Computed values

Formula	Symmetry	Method	Lowest optical phonon at the zone centre (negative if imaginary) [cm⁻¹]
Cu4NiRu5	P3m1, No. 156	SevenNet-0 (machine-learned potential)	25.23